zinc-blende ZnO, uniaxially strained by -4.5% along [111], zero transverse strain by GGA-PBEsol => strain energy E_s 19.27 meV atom⁻¹, σ_uniaxial (tensile > 0) -10.30 GPa
Al2 N1 P1 (R3m, #160), -2.4% (0001) biaxial strain by PET-MAD-S 1.6+D3(BJ) (machine-learned potential) => strain energy E_s 12.40 meV atom⁻¹, mean in-plane normal stress in the tension-positive convention -5.723 GPa
AlB2P2As (I-4m2), +1.5% uniaxial strain along [001] by WC => strain energy E_s 2.111 meV atom⁻¹, σ_uniaxial (tensile > 0) 3.180 GPa
normal spinel magnesium aluminate, -3% uniaxial deformation along [001] by PET-OMAD-S (machine-learned potential) => strain energy E_s 4.019 meV atom⁻¹, σ_uniaxial (tensile > 0) -4.213 GPa
ordered In0.5Al0.5N (P3m1, #156), (10-10) in-plane biaxial strain of -3.6%, no out-of-plane cell relaxation by GGA-PBEsol => strain energy E_s 44.59 meV atom⁻¹, mean in-plane normal stress in the tension-positive convention -16.42 GPa
fluorite-type PtGa2 (Fm-3m, #225), +1% (110) biaxial strain by GGA-PBE (remark: doubtful) => strain energy E_s 1.992 meV atom⁻¹
zinc-blende ZnS (F-43m, #216), +0.8% (001) biaxial strain by Stillinger-Weber (force field) => strain energy E_s 0.653 meV atom⁻¹, mean in-plane normal stress in the tension-positive convention 0.653 GPa
zinc-blende ZnSe (F-43m), -2% biaxial strain in the (111) plane by RPBE => strain energy E_s 6.487 meV atom⁻¹, mean in-plane normal stress in the tension-positive convention -2.114 GPa
ordered In0.5Al0.5Sb (P-4m2, #115), -2.25% (001) biaxial strain by DFT-LDA => strain energy E_s 7.622 meV atom⁻¹, mean in-plane normal stress in the tension-positive convention -1.788 GPa
B11 ZrAg (P4/nmm), +3.6% uniaxial strain along [110] by MEAM (force field) => strain energy E_s 10.18 meV atom⁻¹, σ_uniaxial (tensile > 0) 4.495 GPa
ordered Ge0.5Si0.5C (R3m, #160), +2.4% (0001) biaxial strain by PET-MAD-S 1.6 (machine-learned potential) => strain energy E_s 17.58 meV atom⁻¹, mean in-plane normal stress in the tension-positive convention 9.730 GPa
ordered Cd0.5Hg0.5S (P3m1, #156), -2.4% (10-10) biaxial strain by GGA-PBE => strain energy E_s 7.187 meV atom⁻¹, mean in-plane normal stress in the tension-positive convention -1.761 GPa
Hg1 S1 Se1 Zn1 (R3m, #160), +3% (0001) biaxial strain by GGA-PBEsol => strain energy E_s 13.00 meV atom⁻¹, mean in-plane normal stress in the tension-positive convention 3.018 GPa
lanthanum oxyselenide (La2O2Se) (P-3m1, #164), -1% (0001) biaxial strain by GGA-PBE => strain energy E_s 2.265 meV atom⁻¹, mean in-plane normal stress in the tension-positive convention -1.676 GPa
ordered Si0.5Ge0.25Sn0.25 (Pmm2, #25), +0.75% (001) biaxial strain by GFN1-xTB (tight binding) => strain energy E_s 0.720 meV atom⁻¹, mean in-plane normal stress in the tension-positive convention 0.646 GPa
NaCl-type hafnium carbide, +1% (110) biaxial strain by PET-OMat-S (machine-learned potential) => strain energy E_s 3.793 meV atom⁻¹, mean in-plane normal stress in the tension-positive convention 4.859 GPa
T′-phase praseodymium cuprate, (001) in-plane biaxial strain of +1%, no out-of-plane cell relaxation by MACE-MPA-0 (machine-learned potential) => strain energy E_s 3.152 meV atom⁻¹, mean in-plane normal stress in the tension-positive convention 3.472 GPa
4H hexagonal silver, (0001) in-plane biaxial strain of -4.5%, no out-of-plane cell relaxation by EAM (force field) => strain energy E_s 62.79 meV atom⁻¹, mean in-plane normal stress in the tension-positive convention -14.80 GPa
B2 RuAl (Pm-3m), -2.25% biaxial strain in the (111) plane by PET-OMat-S (machine-learned potential) => strain energy E_s 17.94 meV atom⁻¹, mean in-plane normal stress in the tension-positive convention -9.708 GPa
TiSb2 (I4/mcm), +1.5% biaxial strain in the (001) plane by rev-vdW-DF2 => strain energy E_s 5.278 meV atom⁻¹, mean in-plane normal stress in the tension-positive convention 2.559 GPa
anatase hafnium oxide, +1% (001) biaxial strain by MACE-MPA-0+D3(BJ) (machine-learned potential) => strain energy E_s 2.269 meV atom⁻¹, mean in-plane normal stress in the tension-positive convention 2.598 GPa
zinc-blende cadmium telluride (F-43m, #216), +2.4% (001) biaxial strain by MACE-MPA-0 (machine-learned potential) => strain energy E_s 3.940 meV atom⁻¹, mean in-plane normal stress in the tension-positive convention 0.715 GPa
germanium carbide (GeC) (R-3m, #166), uniaxially strained by +2.4% along [0001], zero transverse strain by PET-OMAD-S (machine-learned potential) => strain energy E_s 10.05 meV atom⁻¹, σ_uniaxial (tensile > 0) 9.578 GPa
N3 Nb1 Ti2 (P-3m1, #164), (0001) in-plane biaxial strain of +2.4%, no out-of-plane cell relaxation by GGA-PBE (remark: doubtful) => strain energy E_s 20.95 meV atom⁻¹
c-boron phosphide, -1.2% uniaxial deformation along [111] by GGA-PBE => strain energy E_s 2.226 meV atom⁻¹, σ_uniaxial (tensile > 0) -4.940 GPa
Al1 As1 Ga3 P3 (R3m, #160), -3% (11-20) biaxial strain by GFN1-xTB (tight binding) => strain energy E_s 17.43 meV atom⁻¹, mean in-plane normal stress in the tension-positive convention -4.275 GPa
MoP (P-6m2), +1.5% uniaxial strain along [1-100] by PET-OMAD-S (machine-learned potential) => strain energy E_s 1.982 meV atom⁻¹, σ_uniaxial (tensile > 0) 2.980 GPa
MgGeN2 (R3m), +1.5% biaxial strain in the (0001) plane, other dimensions held by optB88-vdW => strain energy E_s 5.423 meV atom⁻¹, mean in-plane normal stress in the tension-positive convention 4.285 GPa
calcium magnesium nitride (CaMg2N2) (P-3m1, #164), -1.6% (0001) biaxial strain by PET-OMat-S+D3(BJ) (machine-learned potential) => strain energy E_s 5.501 meV atom⁻¹, mean in-plane normal stress in the tension-positive convention -4.436 GPa
Na2HgO2 (I4/mmm), -1.5% biaxial strain in the (001) plane by PBE+D3(BJ) => strain energy E_s 2.505 meV atom⁻¹, mean in-plane normal stress in the tension-positive convention -1.565 GPa
CrB-type NbB (Cmcm), +3.38% shear strain between [010] and [001] by PET-OMat-S (machine-learned potential) => strain energy E_s 6.951 meV atom⁻¹, shear stress σ_s 5.704 GPa
As1 Ga1 P1 Tl1 (Pmm2, #25), +0.75% (001) biaxial strain by GGA-PBEsol => strain energy E_s 0.683 meV atom⁻¹, mean in-plane normal stress in the tension-positive convention 0.645 GPa